DFT results

Ca3YLu2Rh6 in Cmmm, no. 65 by HSE06 => conventional cell volume (24 atoms) 468.3 Å³